[r2SCAN] GaZnAuZr (Pmmm): bulk modulus = 124 GPa
[r2SCAN] Zn2Pd8Mn (C2/m): bulk modulus = 164 GPa